Computed values

Ba2CoLiN in P4/mmm
functional: r²SCAN
electronic density of states near the Fermi level (within about 0.2 eV): 0.524 states/eV per atom
isotropic shear modulus μ (Hill approximation): 26.15 GPa
Hill-averaged Young's modulus: 66.32 GPa
stiffness matrix element C11: 84.65 GPa
stiffness matrix element C12: 12.53 GPa
stiffness matrix element C13: 14.51 GPa

B2 NiMn in Pm-3m, +4.5% uniaxial strain along [001], other dimensions held
functional: r²SCAN
electronic density of states near the Fermi level (within about 0.2 eV): 0.436 states/eV per atom
mean magnitude of the group velocity on the Fermi surface: 4.786 10⁵ m/s
spin polarization around the Fermi energy: -25.75 %
max. atomic spin moment m$_{s}$: 3.917 μ_B
strain energy: 14.63 meV atom⁻¹
applied uniaxial stress (σ > 0 for tension): 7.962 GPa

cubic intermetallic PrPd₂In in Fm3̄m, no. 225, with the lattice vectors of PrAg₂In
functional: GGA-PBEsol
electronic density of states near the Fermi level (within about 0.2 eV): 2.579 states/eV per atom
mean magnitude of the group velocity on the Fermi surface: 1.443 10⁵ m/s
spin polarization around the Fermi energy: 76.37 %
max. atomic spin moment m$_{s}$: 1.943 μ_B

orthorhombic BaSmGe$_{2}$ in Cmcm, orthorhombic
functional: HSE06
electronic density of states near the Fermi level (within about 0.2 eV): 0.326 states/eV per atom
spin polarization around the Fermi energy: 24.90 %
max. atomic spin moment m$_{s}$: 5.825 μ_B

tetragonal InBi in P4/nmm, tetragonal, +2.4% biaxial strain in the (110) plane
functional: r²SCAN
remark: doubtful: the k-mesh, or the interpolation on it, may be too coarse
electronic density of states near the Fermi level (within about 0.2 eV): 0.238 states/eV per atom
mean magnitude of the group velocity on the Fermi surface: 5.603 10⁵ m/s

tetragonal CrRh$_{4}$ in I4/m, tetragonal, -1% uniaxial strain along [100]
functional: AM05+SOC
electronic density of states near the Fermi level (within about 0.2 eV): 1.125 states/eV per atom
max. atomic spin moment m$_{s}$: 1.891 μ_B
maximum on-site orbital magnetic moment (absolute value): 0.017 μ_B

tetragonal CaRuSn in P4/nmm, tetragonal
functional: r²SCAN
electronic density of states near the Fermi level (within about 0.2 eV): 0.360 states/eV per atom
direction-averaged ω$_{p}$: 2.067 eV
ω$_{p}$ (basal plane): 2.378 eV
intraband plasma energy for polarisation parallel to the c axis: 1.228 eV
orientationally averaged ρλ figure of merit: 43.82 10⁻¹⁶ Ω m²
basal-plane ρλ: 34.14 10⁻¹⁶ Ω m²

rock-salt ZrN in Fm-3m
functional: LDA
electronic density of states near the Fermi level (within about 0.2 eV): 0.318 states/eV per atom
mean magnitude of the group velocity on the Fermi surface: 10.55 10⁵ m/s

BaPdCdGa in R3m
functional: HSE06
electronic density of states near the Fermi level (within about 0.2 eV): 0.482 states/eV per atom
mean magnitude of the group velocity on the Fermi surface: 6.122 10⁵ m/s

ZrNiAl in P63/mmc
functional: r²SCAN
electronic density of states near the Fermi level (within about 0.2 eV): 0.496 states/eV per atom
direction-averaged ω$_{p}$: 4.377 eV
ω$_{p}$ (basal plane): 3.759 eV
intraband plasma energy for polarisation parallel to the c axis: 5.405 eV
orientationally averaged ρλ figure of merit: 13.20 10⁻¹⁶ Ω m²
basal-plane ρλ: 16.83 10⁻¹⁶ Ω m²

Ta$_{2}$WCu, (110) surface slab, about 9 Å thick, with Pt for the outermost Cu
functional: GGA-PBEsol
electronic density of states near the Fermi level (within about 0.2 eV): 0.788 states/eV per atom

tetragonal WMoAl$_{2}$ in P4mm, tetragonal
functional: HSE03+SOC
electronic density of states near the Fermi level (within about 0.2 eV): 0.368 states/eV per atom
mean magnitude of the group velocity on the Fermi surface: 5.225 10⁵ m/s